{"compound": "SnGeSi6O16", "space_group": "Fmmm", "method": "PBE", "unit cell volume [Å³]": 843.7, "number of atoms in the cell": 96, "volume per atom [Å³]": 8.789}
{"compound": "Ba3Ca3Sr2Ta4O18", "space_group": "P-6", "method": "r2SCAN+D3(BJ)", "unit cell volume [Å³]": 465.1, "number of atoms in the cell": 30}
{"compound": "HoSI", "space_group": "Pmmn", "method": "vdW-DF-cx", "cell volume V (6 atoms) [Å³]": 198.0, "volume per atom [Å³]": 33.00}
{"compound": "TlSnNb2S4", "space_group": "P-3m1", "method": "r2SCAN+rVV10", "cell volume (Z = 2) [Å³]": 330.7}
{"compound": "Sm2NiTiO6", "space_group": "P21/c", "method": "r2SCAN+U", "cell volume [Å³]": 233.4, "number of atoms in the cell": 20}
{"compound": "Fe2GeO4", "space_group": "Fd-3m", "method": "PBEsol", "unit cell volume [Å³]": 581.0, "number of formula units Z": 8}
{"compound": "In4NP2Sb", "space_group": "P3m1", "method": "r2SCAN", "unit cell volume (Z = 1) [Å³]": 200.8, "volume per atom [Å³]": 25.10}
{"compound": "MgS", "space_group": "P4/nmm", "method": "rev-vdW-DF2", "cell volume (4 atoms) [Å³]": 81.70}